Simulation summary

[LDA] ordered Hf0.75Ti0.25H2 [I4/mmm]: formation energy = -0.77 eV/atom